* Y3Pd4Ga2 (C2/m): r2SCAN meta-GGA absorptive part of the interband relative permittivity at 0.5 eV 84, absorptive part of the interband relative permittivity at 0.75 eV 61, absorptive part of the interband relative permittivity at 1 eV 40, absorptive part of the interband relative permittivity at 1.25 eV 28, absorptive part of the interband relative permittivity at 1.5 eV 22, absorptive part of the interband relative permittivity at 2 eV 12
* Al3Fe4Hf4InIr2Rh2 (Fmm2): HSE06 hybrid DFT atomic volume 14.8 Å³/atom
* Al13Rh4(010) surface (C2/m): r2SCAN meta-GGA workfunction 4.35 eV
* HfIrTa (Pmmn): r2SCAN meta-GGA atomic volume 18.1 Å³/atom
* Cs2Cu3F12Ir (R-3m): r2SCAN+U electric field gradient Vzz at Cs -0.52 ×10²¹ V/m², ηQ(Cs) 0.97, absolute value of eQV_zz/h at the cesium nucleus 0.043 MHz, highest NQR transition frequency for Cs 0.008 MHz, electric field gradient Vzz at Cu -22.2 ×10²¹ V/m², ηQ(Cu) 0.09
* erlichmanite (osmium(IV) sulfide): HSE06 hybrid DFT calculated energy gap 0.77 eV [experimental value: optical gap = 2.0 eV (298 K)]
* AcAl4OsSi2 (P4/mmm): r2SCAN meta-GGA actinium 6d occupation number per atom 2.3, occupied Ac 6d band centre relative to EF -3.58 eV, actinium 5f occupation number per atom 0.6, occupied Ac 5f band centre relative to EF -3.19 eV, osmium 5d occupation number per atom 7.5, occupied Os 5d band centre relative to EF -2.55 eV
* Ba2CaCuF14Ga2 (C2/c): r2SCAN meta-GGA electron DOS effective mass 14 m₀, electron effective density of states (Nc) at 300 K 1.3e+21 cm^-3, energy distance to the next-lowest conduction band with the same spin orientation 0.00 eV, opposite-spin CB edge relative to the overall CB minimum 3.18 eV, effective mass of holes 50 m₀, mdh* 14 m₀
* rhombohedral samarium oxide fluoride, temp. 300 K: r2SCAN meta-GGA phonon frequency at 50% of cumulative κ_lat (grain size 100 nm) 98 cm-1, phonon frequency at 90% of cumulative κ_lat (grain size 100 nm) 218 cm-1
* Cl6Fr3Mo (P-31c): r2SCAN+U+rVV10 atomic volume 41.1 Å³/atom
* Al8Ir (I4/mmm), at 5 GPa: mBEEF average DOS within approximately ±0.2 eV of the Fermi level 0.400 states/eV per atom
* Al2BiP (I-42d): PET-OMAD-S (machine-learned potential) bulk elastic modulus 59 GPa
* C15b CaMgNi4: PBEsol+SOC average DOS within approximately ±0.2 eV of the Fermi level 1.075 states/eV per atom
* Ca2La3O13Si3 (P63/m): r2SCAN meta-GGA energy above hull (E_hull) 57 meV/atom, cohesive energy per atom 6.56 eV per atom, crystallographic density Dx 4.55 g cm⁻³
* HfTa2 (P63/mmc): r2SCAN meta-GGA superconducting gap Δ 1.4 meV, relative spread of the superconducting gap 47 %, London penetration depth λL 89 nm, SC coherence length (ξ) 16 nm, phonon-enhanced Sommerfeld coefficient 25 mJ/(K² mol of formula units), Fermi-level density of states g(EF) summed over spin 1.68 per eV per atom
* β-Ge3N4 (P63/m), N vacancy, site 6h at 0.33 0.3 0.25, in equilibrium with the phases into which the crystal would decompose: r2SCAN with HSE06 band edges formation energy at the VBM for charge state +1 0.35 eV, formation energy at the VBM for charge state 0 2.68 eV, formation energy at the VBM for charge state -1 5.07 eV, formation energy at the VBM for charge state -2 8.60 eV, formation energy at the VBM for charge state -3 12.50 eV
* CoFe3 (Cmcm): r2SCAN meta-GGA cobalt site moment 1.92 Bohr magnetons
* HfS3TeZr (Cm), -1.5% equibiaxial strain in (100): rVV10 lowest ω_opt(Γ) (< 0 if imaginary) 62.46 cm-1
* Hf5W2 (R-3m): DFT (PBEsol) Poisson's ratio (Voigt–Reuss–Hill average) 0.399, polycrystalline longitudinal sound velocity 3.415 km/s, transverse acoustic velocity vT in polycrystalline form 1.402 km/s, Debye temperature from elastic constants 176.0 K
* GeSbZr (P4/nmm): r2SCAN meta-GGA 298 K rms displacement ⟨u_c²⟩^(1/2) of zirconium atoms 0.062 angstrom, rms vibrational amplitude of zirconium in a direction perpendicular to c at 298 K 0.062 angstrom, 298 K rms displacement ⟨u_c²⟩^(1/2) of germanium atoms 0.072 angstrom, rms vibrational amplitude of germanium in a direction perpendicular to c at 298 K 0.075 angstrom, 298 K rms displacement ⟨u_c²⟩^(1/2) of antimony atoms 0.082 angstrom, rms vibrational amplitude of antimony in a direction perpendicular to c at 298 K 0.068 angstrom
* S4I2O15 (P1): r2SCAN+rVV10 bulk elastic modulus 24 GPa
* ScAlN2 (Pmc21), Mg on Sc's site: r2SCAN with HSE06 band edges (remark: further charges may be stable) number of singly occupied orbitals in the 0 charge state 1, number of singly occupied orbitals in the -1 charge state 0.00
* Cl6InSbTl2 (R3): r2SCAN+rVV10 shifted to the HSE06 gap direct optical absorption onset E_onset at 1 μm⁻¹ 3.08 eV, calculated E_onset − Eg 0.27 eV, direct optical absorption onset E_onset at 10 μm⁻¹ 3.10 eV, absorption coefficient at 589 nm from direct transitions 0.00 per μm, theoretical maximum power conversion efficiency of a 0.5 μm thick solar cell from direct absorption 3.3 %
* Cu4GeSe6SiTe2Zn2 (Pm), +5.4% shear, axes [010] and [100]: HSE06 hybrid DFT calculated energy gap 0.87 eV
* CrMnO8P2 (P21/m), temp. 600 K: r2SCAN+U phonon thermal conductivity (κph) 5.0 W/m-K, isotopically pure κph 5.0 W/m-K, phonon thermal conductivity for a grain size of 100 nm 3.7 W/m-K, lattice heat diffusivity 1.5 mm²/s, constant-volume volumetric heat capacity ρc_v 3.24 MJ/(m³ K), anharmonic phonon linewidth as a percentage of phonon frequency (weighted by heat capacity) 2.9
* K2PbSb2Sn (P3m1): r2SCAN+rVV10 shifted to the HSE06 gap n(0) 4.66, high-frequency dielectric constant 21.7, index of refraction at 589 nm 3.96, long-wavelength birefringence 0.146, Δn(589 nm) 0.614, direct optical absorption onset E_onset at 1 μm⁻¹ 0.79 eV
* Rb4CeTb3S8 (R-3m): r2SCAN+rVV10 net magnetisation (Tb-4f moments not included) 1 μB per formula unit, magnetisation without the terbium 4f contribution 0.026 T
* BrCu6IO8 (Fm-3m): r2SCAN meta-GGA net spin moment 0.00 Bohr magnetons per atom
* IrO6PdSr (P-31c): r2SCAN meta-GGA energy above hull (E_hull) 0.0 meV/atom, cohesive energy per atom 4.60 eV per atom, crystallographic density Dx 6.38 g cm⁻³, formation energy with SOC -1.271 eV per atom
* ZnNi(CN)4 (zinc nickel cyanide) (P42/mcm), holes: r2SCAN + spin-orbit coupling (remark: The holes are so heavy that they may hop rather than move in bands, which the calculation assumes) Seebeck coefficient at 300 K and a carrier concentration of 1e+18 cm⁻³ 805 uV/K, Seebeck coefficient at 300 K and a carrier concentration of 1e+19 cm⁻³ 607 uV/K, Seebeck coefficient at 300 K and a carrier concentration of 1e+20 cm⁻³ 408 uV/K, Seebeck coefficient at 300 K and a carrier concentration of 1e+21 cm⁻³ 205 uV/K
* As2F14H2Hg (P-1): r2SCAN+rVV10 absolute value of eQV_zz/h at the hydrogen nucleus 0.225 MHz, highest NQR transition frequency for H 0.170 MHz
* Ba4SrIr3O12 (C2/m): r2SCAN meta-GGA electric field gradient Vzz at Sr -4.01 ×10²¹ V/m², ηQ(Sr) 0.54, absolute value of eQV_zz/h at the strontium nucleus 29.6 MHz, highest NQR transition frequency for Sr 4.81 MHz